Q: What does Boltzmann equation in PET-OMat, on a structure that the potential relaxed and DFT didn't give for Cu3WO6 [Pa-3] (temperature: 300)?
A: The highest principal lattice thermal conductivity at 300 K from the Peierls–Boltzmann equation with a machine-learned force field is 1.22 W m⁻¹ K⁻¹, the min. principal κL (300 K, BTE, MLIP) is 1.22 W m⁻¹ K⁻¹, the κL anisotropy (max/min) at 300 K from the phonon BTE with an ML potential is 1.00, the mean phonon thermal conductivity κph at 300 K for isotopically pure material (Boltzmann transport, machine-learned force field) is 1.22 W m⁻¹ K⁻¹ and the average phonon broadening relative to mode frequency at 300 K from the BTE with a machine-learning force field is 5.80 %.